## Cu4Si4Zr3 (space group Immm, no. 71)
r2SCAN meta-GGA results
mean interband ε2 from 800 to 2500 nm: 22

## Ba4SrTe5 (space group R-3m, no. 166)
r2SCAN+rVV10 results
rms displacement at 298 K (Ba, c): 0.112 Å
rms displacement at 298 K (Ba, perpendicular to c): 0.109 Å
rms displacement at 298 K (Sr, c): 0.112 Å
rms displacement at 298 K (Sr, perpendicular to c): 0.113 Å
rms displacement at 298 K (Te, c): 0.111 Å
rms displacement at 298 K (Te, perpendicular to c): 0.110 Å